DFT results

cubic lead hafnate in Pm-3m by DFT (r2SCAN) → magnetization M 0.00 μ_B/atom
intermetallic FeAl5 in P-62m, FM state by DFT (PBEsol) → magnetization M 0.00 μ_B/atom
MnSn2 in I4/mcm by rVV10 (remark: in its own antiferromagnetic order) → magnetization M 0.00 μ_B/atom
intermetallic BaZnSn in P6_3/mmc by DFT (r2SCAN) → magnetization M 0.00 μ_B/atom
Ce2NiO2Se2 in P-4m2 by DFT (r2SCAN) → magnetization M 0.01 μ_B/atom
CsUIrO6 in Imma by DFT (r2SCAN) → magnetization M 0.00 μ_B/atom
Tl2MnBrCl3 in Immm by r²SCAN+U+rVV10 → magnetization M 0.00 μ_B/atom
Heusler Ni2HfAl in Fm-3m by rVV10 → magnetization M 0.00 μ_B/atom